Computed values

AgRuF5 in C2/c, No. 15 by r²SCAN (remark: has imaginary modes) => frequency of the most unstable phonon mode -43 cm-1, highest lattice vibrational frequency 682 cm-1, highest long-wavelength LO phonon frequency ω_LO 682 cm-1
YCuSnSe2S in Cmcm, No. 63 by r²SCAN (remark: has imaginary modes) => frequency of the most unstable phonon mode -62 cm-1, highest lattice vibrational frequency 288 cm-1, highest long-wavelength LO phonon frequency ω_LO 287 cm-1
Pt2Ga2O7 in Fd-3m, No. 227 by r²SCAN (remark: has imaginary modes) => frequency of the most unstable phonon mode -55 cm-1, highest lattice vibrational frequency 824 cm-1
Sc2(SO4)3 in R-3c, No. 167 by r²SCAN (remark: has imaginary modes) => frequency of the most unstable phonon mode -34 cm-1, highest lattice vibrational frequency 1293 cm-1, highest long-wavelength LO phonon frequency ω_LO 1293 cm-1
KScMo2O8 in P-3m1, No. 164 by r²SCAN (remark: has imaginary modes) => frequency of the most unstable phonon mode -36 cm-1, highest lattice vibrational frequency 991 cm-1
In2VO5 in Cmcm, No. 63 by r²SCAN+U (remark: has imaginary modes) => frequency of the most unstable phonon mode -228 cm-1, highest lattice vibrational frequency 791 cm-1